DFT results

formula & symmetry & theory & result \\
\hline
TeO$_{2}$ & P3$_{2}$21, No. 154 & r2SCAN+rVV10 & area-averaged γ of the equilibrium crystal shape (ECS) 0.52 J/m^2; area fraction of the dominant facet family in the Wulff shape 71 %; flatness of the minimum-surface-energy crystal shape 1; elongation of the Wulff shape 1.96; particle sphericity from the Wulff construction 0.83; formation energy of a 5 nm nanoparticle -1.023 eV/atom \\
Ni$_{3}$Fe$_{2}$ & I4/mmm, No. 139 & r²SCAN & area-averaged γ of the equilibrium crystal shape (ECS) 2.44 J/m^2; flatness of the minimum-surface-energy crystal shape 1.01; elongation of the Wulff shape 1; particle sphericity from the Wulff construction 0.96; formation energy of a 5 nm nanoparticle 0.126 eV/atom \\
PbSnTe2 & P4/m & r2SCAN+rVV10 & area-averaged γ of the equilibrium crystal shape (ECS) 0.24 J/m^2; flatness of the minimum-surface-energy crystal shape 1; elongation of the Wulff shape 1.95; particle sphericity from the Wulff construction 0.83; formation energy of a 5 nm nanoparticle -0.181 eV/atom \\
AlCo$_{3}$Fe$_{2}$ & P$\bar{3}$m1, No. 164 & r²SCAN & area-averaged γ of the equilibrium crystal shape (ECS) 2.73 J/m^2; flatness of the minimum-surface-energy crystal shape 1.01; elongation of the Wulff shape 1; particle sphericity from the Wulff construction 0.95; formation energy of a 5 nm nanoparticle -0.094 eV/atom \\